First-principles data

According to r²SCAN+rVV10, the (001) surface of RaHfN2 (P4/nmm) has a surface ionisation potential from a semi-local functional of 1.56 eV and a surface χ (semilocal DFT) of 0.21 eV.